{"formula": "Ca6PbN2Se", "sg": "Fm-3m, #225", "case": "temperature: 600, bands: hse06, carriers: holes, doping: 19", "xc": "AMSET without the carriers' screening of phonons (r2SCAN's bands fitted to HSE06's, with spin-orbit coupling)", "μ_h (AMSET, 600 K) [cm²/(V s)]": 46, "AMSET hole mobility along the second-best axis at 600 K [cm²/(V s)]": 46, "relative contribution of polar optical phonons to hole scattering in the pure crystal at 600 K [%]": 99, "Fröhlich scattering rate for holes in the pristine material at 600 K [per ps]": 147.9, "μ_p from AMSET at 600 K and 10¹⁹ holes/cm³ [cm²/(V s)]": 42, "AMSET electrical conductivity at 600 K for a hole concentration of 10¹⁹ cm⁻³ [S/cm]": 67}